DFT results

- Ag2O(SeO4) in #58: r2SCAN meta-GGA average net Bader charge per Ag atom 1.06 e, average net Bader charge per Se atom 2.93 e, average net Bader charge per O atom -1.01 e
- Sc4Pd3Ga16 in #123: r2SCAN meta-GGA average net Bader charge per Sc atom 1.47 e, average net Bader charge per Pd atom -0.93 e, average net Bader charge per Ga atom -0.19 e